Simulation summary

1. Al0.8125In0.1875N/GaN grown on ZnO(0001): HSE06 + SOC barrier height for electrons going from the first layer to the second layer -0.398 eV, computed band gap Eg of the first layer 3.665 eV, computed band gap Eg of the second layer 3.036 eV
2. Cd0.625Zn0.375Se/CdSe0.25S0.75 grown on InP(001): HSE06 + SOC barrier height for electrons going from the first layer to the second layer -0.156 eV, barrier height for holes going from the first layer to the second layer 0.386 eV, computed band gap Eg of the first layer 1.618 eV, computed band gap Eg of the second layer 1.848 eV
3. YSc0.5Al0.5O3/KSb0.5Nb0.5O3 grown on Ba0.5Pb0.5GeO3(001): a dielectric-dependent hybrid + SOC (remark: this method failed a lab check: barrier for electrons) barrier height for electrons going from the first layer to the second layer -2.046 eV
4. InSb0.125As0.875/In0.4375Al0.5625As0.875Sb0.125 grown on GaSb(001): HSE06 + SOC barrier height for electrons going from the first layer to the second layer 0.660 eV, barrier height for holes going from the first layer to the second layer 0.143 eV, computed band gap Eg of the first layer 0.135 eV, computed band gap Eg of the second layer 0.938 eV